First-principles data

* ordered Cd0.2Zn0.8Se [I-4, #82], temperature: 900, bands: hse06, carriers: electrons, doping: 19: strained cells' levels (r²SCAN, without spin-orbit coupling) electron DP constant 5.9 eV
* PbSn2GeTe4 [Pm]: strained cells' levels (r²SCAN, without spin-orbit coupling) electron DP constant 4.1 eV
* Hg1 N2 Si1 [Pna21, #33]: strained cells' levels (r²SCAN, without spin-orbit coupling) electron DP constant 3.9 eV
* Hg1 Li2 Si1 Te4 [I-42m, #121], temperature: 600, bands: hse06, carriers: electrons, doping: 19: strained cells' levels (r²SCAN, without spin-orbit coupling) electron DP constant 3.1 eV